Computed values

According to r²SCAN, Sc4Rh3Ag (P4/mmm) has a field gradient Vzz (Ag) of 1.87 ×10²¹ V/m² and a field gradient's asymmetry (Ag) of 0.00.